ZrAl2BaO6 (space group #123) | PBE | unit-cell volume (Z = 1): 107.9 Å³ | volume per atom: 10.79 Å³